Calculated properties

formula; space group; functional; permittivity at 633 nm (ε1); permittivity at 633 nm (ε2)
Cu2FeO4; I41/amd; r²SCAN+U; 7.1; 2.0
ordered Hf₀.₇₅Ti₀.₂₅C; Pm-3m, #221; r2SCAN; 4.7; 15
LaMgCu2Zn; I-4m2; r2SCAN; -7.6; 14
TaPd₆Cu; P4/mmm, #123; r2SCAN; 7.7; 44
ZrTiSe; P4/nmm, #129; r2SCAN; 7.8; 19
Ag₂Zn₂Al₃; P2₁/c, #14; r2SCAN; -28; 30
FeNi₂ZnN; P4/mmm, #123; r2SCAN; 1.4; 13
Mg₂Ag₃Al; Cmcm, #63; r2SCAN; -4.7; 25
YPtSn₂; Cmcm, #63; r2SCAN; 2.2; 18
AgZnGa5; C2/c; r2SCAN; -41; 31
RhGaAl4; I41/amd; r2SCAN; -0.11; 11
Ca₃Ag₂In₄; C2/m, #12; r2SCAN; -12; 25